[r²SCAN] ThNi₂Sn₂ (space group P4/nmm, no. 129): volume of the unit cell (Z = 2) = 196.9 Å³